With DFT (r2SCAN), we obtain for a LaBa2SbO6(11-20) slab [R-3, No. 148] (outermost layer half a plane of O, subsurface O) a filled surface-state level above Ev of 0.35 eV, an unoccupied surface-state position below the conduction band edge of 1.25 eV and an isotropic part of the surface stress tensor (positive for tension) of 0.4 N/m.
With r²SCAN+rVV10, we obtain for the (001) surface of Cs2ZnCl4 [Pnma] (ending in Cs over 2 Cl) a filled surface-state level above Ev of 0.16 eV and an isotropic part of the surface stress tensor (positive for tension) of 0.1 N/m.
Calculations on an orthorhombic GaFeO3(100) slab [Pna2_1, No. 33] (outermost layer 3 O, subsurface Fe2Ga2O3) with r²SCAN+U yield a filled surface-state level above Ev of 0.33 eV and an isotropic part of the surface stress tensor (positive for tension) of 1.9 N/m.
Calculations on an orthorhombic ZnSiN2(010) slab (outermost layer N, subsurface ZnSi) with DFT (r2SCAN) yield a filled surface-state level above Ev of 0.39 eV, an unoccupied surface-state position below the conduction band edge of 0.42 eV and an isotropic part of the surface stress tensor (positive for tension) of -0.7 N/m.
Calculations on a SmSF(101) slab [P4/nmm, No. 129] (outermost layer S, subsurface F) with DFT (r2SCAN) (remark: 4f levels left out) yield a filled surface-state level above Ev of 0.28 eV and an isotropic part of the surface stress tensor (positive for tension) of 2.5 N/m.
Calculations on a SrBaAs2(10-10) slab [P-62m, No. 189] (outermost layer Ba, subsurface 2 As) with r²SCAN+rVV10 yield a filled surface-state level above Ev of 0.43 eV and an isotropic part of the surface stress tensor (positive for tension) of -0.1 N/m.